First-principles data

r²SCAN+U run on Na2Mn3O7 [P-1] finished: electron effective mass m* = 2.30 m₀
r²SCAN run on ZnGa4As4S [R3m] finished: electron effective mass m* = 0.08 m₀
LAK run on KCdGeO3F [P-6m2], on the lattice of KSrGeO3F finished: electron effective mass m* = 0.31 m₀
r²SCAN run on Na3AuIn3O8 [No. 12] finished: electron effective mass m* = 1.20 m₀
r²SCAN+rVV10 run on Rb3NpSe4 [P2/c] finished: electron effective mass m* = 4.70 m₀
r²SCAN run on Ag2HgNpO6 [No. 2] finished: electron effective mass m* = 5.10 m₀
r²SCAN run on PbSO3 [P21/m] finished: electron effective mass m* = 0.69 m₀
r²SCAN+rVV10 run on C11H13BrN2O2 [P21] finished: electron effective mass m* = 2.20 m₀
r²SCAN run on SrCl2F8 [I422] finished: electron effective mass m* = 1.90 m₀
r²SCAN run on Ba4Sb2O9 [No. 176] finished: electron effective mass m* = 0.44 m₀
HSE06 run on GaAlBAs3 [No. 8] (remark: doubtful) finished: electron effective mass m* = 0.33 m₀
LDA run on InGaAl2Sb4 [No. 115] (remark: doubtful: the gap is so narrow that the bands may be inverted) finished: electron effective mass m* = 0.02 m₀